formula; theory; remark; formation energy per atom (ΔE_f) [eV/atom]
amorphous Si₀.₆₉Ta₀.₂₁Ti₀.₁O₁.₃₀₅N₀.₅₃₃; r²SCAN; a learned potential made the glass; -2.309
amorphous Ge₂₁Se₆₄.₈S₁₄.₂ (at.%); r2SCAN+D3; a learned potential made the glass; -0.111